Simulation summary

crystal & space group & case & method & minimum direct G0W0 band gap (HSE06 starting point) [eV] & E$_{g}$^dir − E$_{g}$ (HSE06+G0W0) [eV] \\
\hline
ScAl$_{3}$CO$_{4}$ & R3m & start: HSE06 & G₀W₀@HSE06 & 1.54 & 0.00 \\
Cs2AgPdI5 & #123 & start: HSE06 & G₀W₀@HSE06 & 2.09 & 0.75 \\